{"compound": "tetragonal In3S4", "space_group": "I4_1/amd", "system": "Ge_{In} (6-fold site), 1/12 substitution", "method": "HSE06", "remark": "doubtful: this method may have relaxed the cell to another structure than the given one", "ΔE_sub [eV]": 0.38}
{"compound": "tetragonal AuCuIn2Te4", "space_group": "I-42m", "method": "PBEsol", "K_0 [GPa]": 51}